DFT results

r²SCAN with spin–orbit coupling predicts that D019 Fe3Ga has an E_MCA of -0.056 meV per magnetic atom and a magnetic polarization J (spin only) of 1.78 T.
r²SCAN with spin–orbit coupling predicts that VPt9Sn2 (No. 123) has an E_MCA of 1.2 meV per magnetic atom and a magnetic polarization J (spin only) of 0.08 T.
r²SCAN with spin–orbit coupling gives Cu2MnTi3Se8 (R-3m) an E_MCA of -0.28 meV per magnetic atom and a magnetic polarization J (spin only) of 0.20 T.
r²SCAN with spin–orbit coupling gives HfCo3Al2 (No. 164) an E_MCA of 0.030 meV per magnetic atom.